Calculated properties

tetragonal Ga2Se5 (I4/m, tetragonal), gap: HSE06, wavelength: 800, thickness: 500 / r2SCAN+rVV10 / calculated Kane energy parameter of the lowest vertical band-to-band transition: 2.19 eV